{"compound": "CdBeS2", "space_group": "I-42d", "method": "r2SCAN+rVV10", "shear modulus [GPa]": 35, "Young's modulus [GPa]": 91}
{"compound": "Pd8Sn", "space_group": "I4/mmm, No. 139", "method": "r2SCAN", "shear modulus [GPa]": 43, "Young's modulus [GPa]": 119}
{"compound": "BaLa4Cu4FeO13", "space_group": "P4/m", "method": "r2SCAN+U", "shear modulus [GPa]": 60, "Young's modulus [GPa]": 158}
{"compound": "fluorite-type CoSi2", "space_group": "Fm-3m", "method": "r2SCAN", "shear modulus [GPa]": 80, "Young's modulus [GPa]": 211, "observed": "Young's modulus 160 GPa"}
{"compound": "ordered Ta0.75Nb0.25", "space_group": "Cmcm, No. 63", "method": "r2SCAN", "shear modulus [GPa]": 58.2, "Young's modulus [GPa]": 159, "Poisson ratio": 0.36, "density [g/cm³]": 14.6, "hydrostatic bulk modulus [GPa]": 196, "universal anisotropy index": 0.01}
{"compound": "CrNi5Cu2", "space_group": "I4/mmm", "method": "r2SCAN", "shear modulus [GPa]": 91.2, "Young's modulus [GPa]": 236, "Poisson ratio": 0.30, "density [g/cm³]": 8.96, "hydrostatic bulk modulus [GPa]": 194, "universal anisotropy index": 1.0}
{"compound": "Pd9Si2", "space_group": "Pnma, No. 62", "method": "r2SCAN", "shear modulus [GPa]": 40.1, "Young's modulus [GPa]": 112, "Poisson ratio": 0.40, "density [g/cm³]": 10.5, "hydrostatic bulk modulus [GPa]": 178, "universal anisotropy index": 0.84, "observed": "density 10.65 g/cm³ (orthorhombic)"}
{"compound": "AgCuIn2Se4", "space_group": "I-42m, No. 121", "method": "r2SCAN+rVV10", "shear modulus [GPa]": 17.5, "Young's modulus [GPa]": 47.7, "Poisson ratio": 0.37, "density [g/cm³]": 5.77, "hydrostatic bulk modulus [GPa]": 59.9, "universal anisotropy index": 1.1}
{"compound": "Nb5Si3P", "space_group": "P6_3/mcm, No. 193", "method": "r2SCAN", "shear modulus [GPa]": 83.9, "Young's modulus [GPa]": 220, "Poisson ratio": 0.31, "density [g/cm³]": 6.86, "hydrostatic bulk modulus [GPa]": 188, "universal anisotropy index": 0.64}
{"compound": "Ta15W", "space_group": "Pm-3m, No. 221", "method": "r2SCAN", "shear modulus [GPa]": 67.9, "Young's modulus [GPa]": 184, "Poisson ratio": 0.35, "density [g/cm³]": 16.8, "hydrostatic bulk modulus [GPa]": 208, "universal anisotropy index": 0.08}
{"compound": "Nb2AlB6", "space_group": "P6/mmm, No. 191", "method": "r2SCAN", "shear modulus [GPa]": 162, "Young's modulus [GPa]": 400}
{"compound": "CaPd4Cu2", "space_group": "I4/mmm", "method": "r2SCAN", "shear modulus [GPa]": 31.7, "Young's modulus [GPa]": 87.8, "Poisson ratio": 0.39, "density [g/cm³]": 8.89, "hydrostatic bulk modulus [GPa]": 128, "universal anisotropy index": 1.3}
{"compound": "AgAlBr4", "space_group": "I-4, No. 82", "method": "r2SCAN+rVV10", "shear modulus [GPa]": 5, "Young's modulus [GPa]": 13}
{"compound": "BaMnF6", "space_group": "R-3, No. 148", "method": "r2SCAN+U", "shear modulus [GPa]": 8.6, "Young's modulus [GPa]": 23.1, "Poisson ratio": 0.34, "density [g/cm³]": 4.33, "hydrostatic bulk modulus [GPa]": 24.2, "universal anisotropy index": 36, "observed": "BaMnF6 (BaGeF6 type, R-3m): density 4.58 g/cm³ (X-ray density)"}
{"compound": "Fe2Zn", "space_group": "Cmcm, No. 63", "method": "r2SCAN", "shear modulus [GPa]": 60.8, "Young's modulus [GPa]": 161, "Poisson ratio": 0.32, "density [g/cm³]": 8.07, "hydrostatic bulk modulus [GPa]": 148, "universal anisotropy index": 5.3}
{"compound": "Sc6PdAl5", "space_group": "Cmmm, No. 65", "method": "r2SCAN", "shear modulus [GPa]": 34.7, "Young's modulus [GPa]": 91.8, "Poisson ratio": 0.32, "density [g/cm³]": 3.70, "hydrostatic bulk modulus [GPa]": 85.9, "universal anisotropy index": 9.1}
{"compound": "VF3·2H2O", "space_group": "P21/c", "method": "r2SCAN+U+rVV10", "shear modulus [GPa]": 22.3, "Young's modulus [GPa]": 53.9, "Poisson ratio": 0.21, "density [g/cm³]": 2.65, "hydrostatic bulk modulus [GPa]": 28.8, "universal anisotropy index": 1.3}
{"compound": "Sc2Ga2Al", "space_group": "Fdd2, No. 43", "method": "r2SCAN", "shear modulus [GPa]": 54.5, "Young's modulus [GPa]": 135, "Poisson ratio": 0.24, "density [g/cm³]": 4.58, "hydrostatic bulk modulus [GPa]": 87.4, "universal anisotropy index": 0.12}
{"compound": "HoCo4Ni", "space_group": "P-6m2, No. 187", "method": "r2SCAN", "shear modulus [GPa]": 49, "Young's modulus [GPa]": 133}
{"compound": "Zn3Fe4Mo6O24", "space_group": "P-1, No. 2", "method": "r2SCAN+U", "shear modulus [GPa]": 23.3, "Young's modulus [GPa]": 61.5, "Poisson ratio": 0.32, "density [g/cm³]": 4.46, "hydrostatic bulk modulus [GPa]": 47.1, "universal anisotropy index": 1.4}
{"compound": "C3H3KO3", "space_group": "P2_1/c, No. 14", "method": "r2SCAN+rVV10", "shear modulus [GPa]": 6.3, "Young's modulus [GPa]": 16.7, "Poisson ratio": 0.33, "density [g/cm³]": 1.74, "hydrostatic bulk modulus [GPa]": 14.2, "universal anisotropy index": 1.8}
{"compound": "SiAsTe3", "space_group": "R-3, No. 148", "method": "r2SCAN+rVV10", "shear modulus [GPa]": 16.3, "Young's modulus [GPa]": 41.1, "Poisson ratio": 0.26, "density [g/cm³]": 5.43, "hydrostatic bulk modulus [GPa]": 24.0, "universal anisotropy index": 2.8}
{"compound": "C6H14O9", "space_group": "C2/c, No. 15", "method": "r2SCAN+rVV10", "shear modulus [GPa]": 9.1, "Young's modulus [GPa]": 23.7, "Poisson ratio": 0.30, "density [g/cm³]": 1.69, "hydrostatic bulk modulus [GPa]": 17.1, "universal anisotropy index": 2.7}
{"compound": "ScZr6N8", "space_group": "Fm-3m, No. 225", "method": "r2SCAN", "shear modulus [GPa]": 170, "Young's modulus [GPa]": 412}
{"compound": "Zr10Si3Sb3", "space_group": "P-62m, No. 189", "method": "r2SCAN", "shear modulus [GPa]": 50.6, "Young's modulus [GPa]": 133, "Poisson ratio": 0.32, "density [g/cm³]": 6.77, "hydrostatic bulk modulus [GPa]": 121, "universal anisotropy index": 0.59}
{"compound": "Cu2CoO2(BO3)", "space_group": "P2_1/c, No. 14", "method": "r2SCAN+U", "shear modulus [GPa]": 65, "Young's modulus [GPa]": 172}
{"compound": "ordered CdSe0.75S0.25", "space_group": "Pmn2_1, No. 31", "method": "r2SCAN+rVV10", "shear modulus [GPa]": 14.4, "Young's modulus [GPa]": 39.8, "Poisson ratio": 0.38, "density [g/cm³]": 5.42, "hydrostatic bulk modulus [GPa]": 56.0, "universal anisotropy index": 0.21}
{"compound": "BaPtBi", "space_group": "P-6m2, No. 187", "method": "r2SCAN+rVV10", "shear modulus [GPa]": 20.3, "Young's modulus [GPa]": 54.4, "Poisson ratio": 0.34, "density [g/cm³]": 9.75, "hydrostatic bulk modulus [GPa]": 51.2, "universal anisotropy index": 0.69}
{"compound": "V6SnSb", "space_group": "Pm-3, No. 200", "method": "r2SCAN", "shear modulus [GPa]": 68.4, "Young's modulus [GPa]": 182, "Poisson ratio": 0.33, "density [g/cm³]": 7.61, "hydrostatic bulk modulus [GPa]": 181, "universal anisotropy index": 1.0}
{"compound": "Ni4TiGeO8", "space_group": "F-43m", "method": "r2SCAN+U", "shear modulus [GPa]": 80.6, "Young's modulus [GPa]": 213, "Poisson ratio": 0.32, "density [g/cm³]": 5.62, "hydrostatic bulk modulus [GPa]": 201, "universal anisotropy index": 0.04}
{"compound": "LaAgIn", "space_group": "P-62m, No. 189", "method": "r2SCAN", "shear modulus [GPa]": 28.1, "Young's modulus [GPa]": 73.7, "Poisson ratio": 0.31, "density [g/cm³]": 7.73, "hydrostatic bulk modulus [GPa]": 64.2, "universal anisotropy index": 0.44}
{"compound": "Co5Ir2", "space_group": "C2/m, No. 12", "method": "r2SCAN", "shear modulus [GPa]": 104, "Young's modulus [GPa]": 270}